{"formula": "Sr3Ti2HfO9", "sg": "P4/mmm", "xc": "DFT-PBE", "unit cell volume [Å³]": 194.1, "number of atoms in the cell": 15}